Computed values

PBEsol+DMFT predicts that HfNbSn (space group I4/mmm) has an electronic heat capacity coefficient γ of 4.119 mJ/(mol K²).
r²SCAN+rVV10 gives Ba3Ag2 (space group I4/mmm) an energy above hull of 16 meV/atom, a cohesive energy of 2.78 eV/atom, a states at Fermi level of 0.96 per eV per atom, an unenhanced Sommerfeld coefficient of 11.25 mJ/(mol K²) and a density of 5.40 g/cm³.
r²SCAN gives Sc2VB6 (space group P6/mmm) an energy above hull of 12 meV/atom, a cohesive energy of 6.42 eV/atom, a states at Fermi level of 0.17 per eV per atom, an unenhanced Sommerfeld coefficient of 3.51 mJ/(mol K²) and a density of 4.11 g/cm³.
In experiments on ScCl3 (R-3), the standard entropy is 121.3 J/(mol K) (298 K). r²SCAN+rVV10 predicts that ScCl3 (space group R-3) has a vibrational entropy (50 K) of 15.6 J/(mol K), a vibrational entropy (100 K) of 44.0 J/(mol K), a vibrational entropy (200 K) of 93.6 J/(mol K), a vibrational entropy (298 K) of 128.8 J/(mol K), a vibrational entropy (600 K) of 195.2 J/(mol K) and a vibrational entropy (1000 K) of 245.6 J/(mol K).